First-principles data

1. TiTaMoCo (space group F-43m, #216): r²SCAN ωp 3.73 eV, rms Fermi velocity ⟨v_F²⟩^(1/2) 4.77 ×10⁵ m/s, ρλ 17.8 ×10⁻¹⁶ Ω m²
2. RaPb2Se3 (space group Immm): r2SCAN+rVV10 principal component of the electric field gradient at the radium site -16.6 ×10²¹ V/m², EFG asymmetry parameter η at the Ra site 0.83, principal component of the electric field gradient at the lead site 9.42 ×10²¹ V/m², EFG asymmetry parameter η at the Pb site 0.06
3. Cs2K2TeO5 (space group P42/mnm, #136): r²SCAN electron density-of-states effective mass 0.50 m₀, effective density of states at the conduction band edge at 300 K 8.9e+18 per cm³, energy separation to the next conduction band 0.57 eV, hole effective mass mp* 49 m₀, mh* (DOS) 20 m₀, hole effective density of states (Nv) at 300 K 2.2e+21 per cm³
4. CsMgBiBr6 (space group P312): r2SCAN0 computed energy gap 5.34 eV